First-principles data

According to r2SCAN meta-GGA, diamond-cubic Ge (Fd-3m) has a unit-cell volume (8 atoms) of 183.0 Å³.

According to r2SCANh, tetragonal ordered Rb0.25Li0.75F (I-42m) has a unit-cell volume (16 atoms) of 203.4 Å³.

According to rev-vdW-DF2, monoclinic ZnPt2Si2 (C2/m) has a unit-cell volume (Z = 2) of 163.7 Å³ and a volume per atom of 16.37 Å³.

According to HSE06+D3(BJ), monoclinic POFCl2 (P21/c) has a unit-cell volume (20 atoms) of 428.7 Å³.